DFT results

At the r2SCAN+U level, MnCeLi$_{2}$O$_{4}$ (space group I$\bar{4}$m2) shows a cell volume V (16 atoms) of 181.9 Å³ and a volume per atom of 11.37 Å³.
According to r2SCAN, Rh2AlSi2 (space group P-3m1) has a cell volume V (Z = 1) of 71.81 Å³ and a volume per atom of 14.36 Å³.
According to PET-OMAD-S (machine-learned potential), KNCO (space group R3m) has a cell volume V (hexagonal axes) of 238.9 Å³, a number of atoms in the cell of 12 and a volume per atom of 19.91 Å³.
According to LDA, KN3 (space group R-3m) has a cell volume V (hexagonal axes) of 224.0 Å³ and a number of atoms in the cell of 12.
According to r2SCAN+U, Mn$_{3}$CuF$_{8}$ (space group C2/m) has a cell volume V (24 atoms) of 300.5 Å³.
At the PBEsol level, InY$_{2}$C (space group R$\bar{3}$m) shows a cell volume V (hexagonal axes) of 264.8 Å³, a number of atoms in the cell of 12 and a volume per atom of 22.06 Å³.
At the r2SCAN+rVV10 level, B2 CoFe (space group Pm$\bar{3}$m) shows a cell volume V of 22.64 Å³ and a number of atoms in the cell of 2.
At the r2SCAN level, Zn$_{3}$Cu$_{2}$O$_{4}$ (space group P1) shows a cell volume V of 219.6 Å³ and a number of formula units Z of 2.
At the r2SCAN level, Zn2SbV3O8 (space group R-3m) (remark: not the ground state) shows a cell volume V (hexagonal axes) of 475.4 Å³ and a number of formula units Z of 3.
At the N12 level, TaNb3C4 (space group I4/mmm) shows a cell volume V of 172.4 Å³ and a number of atoms in the cell of 16.
At the r2SCAN+U level, Cr2Ta2O11 (space group R-3m) shows a cell volume V (hexagonal axes, Z = 3) of 662.9 Å³ and a volume per atom of 14.73 Å³.
According to r2SCAN+rVV10, C$_{16}$H$_{14}$S$_{4}$ (space group P2$_{1}$/c) has a cell volume V of 737.8 Å³, a number of formula units Z of 2 and a volume per atom of 10.85 Å³.
At the r2SCAN level, AuAgCo$_{4}$Y$_{6}$ (space group I4/mmm) (remark: doubtful) shows a cell volume V of 500.9 Å³, a number of atoms in the cell of 24 and a volume per atom of 20.87 Å³.
At the r2SCAN level, Ge$_{2}$Sn$_{3}$O$_{10}$ (space group Cmmm) shows a cell volume V (60 atoms) of 655.8 Å³.
At the PBEsol level, Li5AuN2 (space group P-3m1) shows a cell volume V (Z = 1) of 89.68 Å³ and a volume per atom of 11.21 Å³.
According to MS-B86bl, IrLa$_{2}$Ba (space group R3m) has a cell volume V (hexagonal axes) of 492.3 Å³ and a number of formula units Z of 3.